BaCa₄Mg (No. 123); HSE06 (remark: doubtful: it relaxed to a cell whose proportions differ from the given one's by over 8%); mean atomic volume: 43.6 Å^3/atom